DFT results

| Crystal | Space group | Theory | Result |
|---|---|---|---|
| BiPb₂Eu | P4/mmm | r2SCAN+rVV10 | unit cell volume 119.4 Å³; number of atoms in the cell 4; volume per atom 29.85 Å³ |
| In₃Ag₂Y₂ | C2/m | PET-OMat-S (machine-learned potential) | unit cell volume 335.7 Å³; number of formula units Z 2; volume per atom 23.98 Å³ |
| AuCoVY | Amm2 | PBE | volume of the conventional unit cell (8 atoms) 154.6 Å³ |
| antimony arsenide (SbAs) | P6₃mc | r2SCAN+rVV10 | unit cell volume 142.8 Å³; number of formula units Z 2; volume per atom 35.69 Å³ |
| HgZnS₂ | P3m1 | Stillinger-Weber (force field) | unit cell volume 89.25 Å³; number of formula units Z 1 |
| Hf4SnS9Se | P3m1 | r2SCAN+D3(BJ) | unit cell volume 339.3 Å³; number of atoms in the cell 15 |
| InLaSrO₄ | I4mm | PBE | cell volume 222.7 Å³; number of atoms in the cell 14 |
| PbSi2N4 | P21/m | GFN1-xTB (tight binding) | cell volume (Z = 2) 192.2 Å³; volume per atom 13.73 Å³ |
| Ba₄C₄BrCl | C2 | MACE-MPA-0 (machine-learned potential) | volume of the conventional unit cell 544.1 Å³; number of formula units Z 2; volume per atom 27.21 Å³ |
| Au₄HfSc | P4/mmm | PET-MAD-S 1.6 (machine-learned potential) | unit cell volume (6 atoms) 110.4 Å³ |
| Ti₂NbC₂N | Amm2 | HSE06 | unit cell volume 126.8 Å³; number of atoms in the cell 12 |
| CdK₂O₂ | Pbcn | PBEsol | unit cell volume 376.1 Å³; number of atoms in the cell 20 |